- L10 TiGa in P4/mmm: GGA-PBEsol lowest optical phonon frequency at Γ (imaginary shown as negative) 199.8 1/cm, directionally averaged linear coefficient of thermal expansion (CTE) at 300 K 11.18 ppm/°C, average Grüneisen parameter at 300 K 1.661, C_P(T = 300 K) 47.96 J/(mol K), absolute entropy at 298.15 K 58.78 J/(mol K)
- ThCr2Si2-type BaZn2P2: GGA-PBEsol lowest optical phonon frequency at Γ (imaginary shown as negative) 71.51 1/cm, directionally averaged linear coefficient of thermal expansion (CTE) at 300 K 16.88 ppm/°C, average Grüneisen parameter at 300 K 1.640, C_P(T = 300 K) 120.10 J/(mol K), absolute entropy at 298.15 K 177.95 J/(mol K)
- TiTcRuSb in P4/nmm, element: Sb: a learned potential, harmonic, at constant volume, on a structure that the potential relaxed and DFT didn't harmonic heat capacity at 298 K by a learned potential 92.0 J/(mol K)
- MgZn2Te3 in P3m1: PET-OMAD-S (machine-learned potential) absolute entropy at 298.15 K 243.60 J/(mol K)
- Mg3In2N4 in P-3m1: a learned potential, harmonic, at constant volume, on a structure that the potential relaxed and DFT didn't harmonic heat capacity at 298 K by a learned potential 172.8 J/(mol K)
- Zn2STe in P3m1: PET-OMAD-S (machine-learned potential) lowest optical phonon frequency at Γ (imaginary shown as negative) 47.61 1/cm, directionally averaged linear coefficient of thermal expansion (CTE) at 300 K 6.695 ppm/°C, CTE perpendicular to c at 300 K 8.231 ppm/°C, c-axis coefficient of thermal expansion (CTE) at 300 K 3.623 ppm/°C, average Grüneisen parameter at 300 K 0.707, C_P(T = 300 K) 94.24 J/(mol K)
- Ce2Ir2O7 in Fd-3m: a learned potential, quasi-harmonic to first order, at constant pressure, on a structure that the potential relaxed and DFT didn't molar heat capacity C_p at 300 K using a machine-learning force field 221 J/(mol K)
- Pd2Cu3Hg4In in P4/mmm: a learned potential, quasi-harmonic to first order, at constant pressure, on a structure that the potential relaxed and DFT didn't molar heat capacity C_p at 300 K using a machine-learning force field 257 J/(mol K)
- MgBe5P4 in P2/m: r2SCAN, harmonic upper edge divided by lower edge of the lowest-frequency gap in the r2SCAN phonon spectrum (set to 1 without a gap) 1, zero-point energy E_ZP from r2SCAN phonons 65.6 meV per atom, phonon entropy at 298 K calculated with r2SCAN 174 J/(mol K)
- Ra2SrF6 in I4/mmm: PBEsol, harmonic, at constant volume constant-volume heat capacity at 298 K (PBEsol, harmonic approximation) 209.7 J/(mol K)
- MgB2C2 in Pnnm: PET-OMAD, quasi-harmonic to first order, at constant pressure (on a structure that the potential relaxed and DFT didn't) molar heat capacity C_p at 300 K using a machine-learning force field 65.0 J/(mol K)
- Nd4N3S in Pm-3m: PBEsol, quasi-harmonic to first order, at constant pressure, with the electrons' part, if any molar heat capacity C_p at 300 K using the PBEsol functional 188.0 J/(mol K)
- Sr2MgGe2O7 melilite: a learned potential, harmonic, on a structure that the potential relaxed and DFT didn't ω_upper/ω_lower of the lowest phonon gap (MLIP, 1 if none) 1.03, MLIP zero-point energy E_ZPE 68.5 meV per atom, vibrational entropy at 298 K from a machine-learning potential 256 J/(mol K)
- Tm2GaGe2 in P4/mbm: PBEsol, quasi-harmonic to first order, at constant pressure, with the electrons' part, if any molar heat capacity C_p at 300 K using the PBEsol functional 125.0 J/(mol K)
- PdIn in P213: PET-MAD corrected by r2SCAN, by thermodynamic integration melting temperature 998 K, heat of fusion by a potential corrected by DFT 26.2 kJ/mol, ΔV_fus/V (interatomic potential with DFT correction) 6.8 %; vs lab value: PdIn (CsCl type, Pm-3m): melting point 1285 °C
- rosiaite-type lead metaantimonate (PbSb2O6): PET-OMAD-S (machine-learned potential) lowest optical phonon frequency at Γ (imaginary shown as negative) 73.46 1/cm, directionally averaged linear coefficient of thermal expansion (CTE) at 300 K 6.891 ppm/°C, average Grüneisen parameter at 300 K 0.816, C_P(T = 300 K) 174.96 J/(mol K), absolute entropy at 298.15 K 204.30 J/(mol K)
- AuBe5-type ZrNi5 in F-43m: PBEsol+DMFT at 600 K with a fixed double counting, paramagnetic paramagnetic DMFT band gap 0.0 eV, ratio of the DMFT effective mass to the band mass 1.7, Sommerfeld parameter γ per f.u. in dynamical mean-field theory (DMFT) 31.7 mJ/(mol K²), largest unscreened (instantaneous) local moment along one axis within DMFT 1.03 μ_B, maximum persistent local magnetic moment along one axis in the paramagnetic state (DMFT) 0.4 μ_B; vs lab value: band gap 0 eV (AuBe5 type, a metal, no gap), Sommerfeld coefficient 34.5 mJ/(mol K²) (AuBe5 type)
- LaRu4Ir4Ga8 in I4/mmm: a learned potential, quasi-harmonic to first order, at constant pressure, on a structure that the potential relaxed and DFT didn't molar heat capacity C_p at 300 K using a machine-learning force field 410 J/(mol K)
- YCu3Al4O12 in Im-3: r2SCAN, harmonic, at constant volume C_V(298 K) from r2SCAN harmonic phonons 342 J/(mol K)
- BaBeSi2Te6 in P1, element: Ba: PBEsol, harmonic ratio of upper to lower edge frequency of the lowest phonon band gap (PBEsol, 1 if no gap) 1.12, phonon zero-point energy (ZPE) with the PBEsol functional 31.1 meV per atom, PBEsol vibrational entropy S_vib at 298 K 409 J/(mol K), PBEsol barium phonon band center 49 1/cm, mean force constant of Ba (PBEsol) 22 N/m, 1D u_rms (Ba, 0 K, PBEsol) 0.053 Å
- dihafnium silicide (Hf2Si) in I4/mcm: PET-OMAD-S (machine-learned potential) absolute entropy at 298.15 K 100.83 J/(mol K)
- MgZn3O4 in Cm: GGA-PBEsol directionally averaged linear coefficient of thermal expansion (CTE) at 300 K 3.587 ppm/°C, average Grüneisen parameter at 300 K 0.544, C_P(T = 300 K) 157.60 J/(mol K), absolute entropy at 298.15 K 166.48 J/(mol K)
- NaLi3(SO4)2 in P-3: PBEsol, harmonic ratio of upper to lower edge frequency of the lowest phonon band gap (PBEsol, 1 if no gap) 1.17, phonon zero-point energy (ZPE) with the PBEsol functional 85.0 meV per atom, PBEsol vibrational entropy S_vib at 298 K 270 J/(mol K)
- cubic YSn3: GGA-PBEsol directionally averaged linear coefficient of thermal expansion (CTE) at 300 K 18.85 ppm/°C, average Grüneisen parameter at 300 K 2.237, C_P(T = 300 K) 103.28 J/(mol K), absolute entropy at 298.15 K 193.00 J/(mol K)
- TaH in I-4m2, element: H: PET-OMat, harmonic (on a structure that the potential relaxed and DFT didn't) ω_upper/ω_lower of the lowest phonon gap (MLIP, 1 if none) 4.74, MLIP zero-point energy E_ZPE 134.2 meV per atom, vibrational entropy at 298 K from a machine-learning potential 37.8 J/(mol K), harmonic heat capacity at 298 K by a learned potential 26.0 J/(mol K), centroid of the H partial VDOS from a machine-learned force field (MLFF) 1302 1/cm, √⟨u²⟩ per Cartesian direction for H at T = 298 K (machine-learned force field) 0.124 Å
- ThCr2Si2-type ScCo2Si2: GGA-PBEsol directionally averaged linear coefficient of thermal expansion (CTE) at 300 K 7.864 ppm/°C, average Grüneisen parameter at 300 K 1.502, C_P(T = 300 K) 108.70 J/(mol K), absolute entropy at 298.15 K 109.60 J/(mol K)
- Cd3SnTe4 in P4/mmm: GGA-PBEsol absolute entropy at 298.15 K 401.60 J/(mol K)
- LiThGeH in P-6m2, temperature: 300: self-consistent phonons (a learned potential corrected by r2SCAN, on DFT's structure as the potential relaxed it when warm) SCPH phonon free energy at 300 K using a machine-learned potential corrected to r2SCAN 34.9 meV per atom, SCPH vibrational entropy S_vib at 300 K (r2SCAN-corrected potential) 92.8 J/(mol K), lowest temperature of dynamical stability from SCPH with an r2SCAN-corrected MLIP 0.0 K
- NbW in Pm-3m: GGA-PBE directionally averaged linear coefficient of thermal expansion (CTE) at 300 K 5.766 ppm/°C, average Grüneisen parameter at 300 K 1.733, C_P(T = 300 K) 48.34 J/(mol K), absolute entropy at 298.15 K 64.72 J/(mol K)
- rock-salt zirconium monoboride (ZrB) in Fm-3m: PET-OMAD-S (machine-learned potential) directionally averaged linear coefficient of thermal expansion (CTE) at 300 K 7.523 ppm/°C, average Grüneisen parameter at 300 K 1.339, C_P(T = 300 K) 40.06 J/(mol K), absolute entropy at 298.15 K 39.44 J/(mol K)
- aluminium oxide (Al2O3) in Cmc21: r2SCAN, harmonic, at constant volume C_V(298 K) from r2SCAN harmonic phonons 79.5 J/(mol K); vs lab value: Al2O3 (phase not stated): heat capacity 79 J/(mol K) (single crystal, at 273 or 293 K)
- AlB2-type vanadium diboride (VB2) in P6/mmm: GGA-PBEsol directionally averaged linear coefficient of thermal expansion (CTE) at 300 K 5.382 ppm/°C, average Grüneisen parameter at 300 K 1.466, C_P(T = 300 K) 45.60 J/(mol K), absolute entropy at 298.15 K 30.69 J/(mol K); vs lab value: linear thermal expansion coefficient 7.6 10⁻⁶/K, heat capacity 48.6 J/(mol K) (hexagonal), standard entropy 7.2 cal/(mol K) (298 K)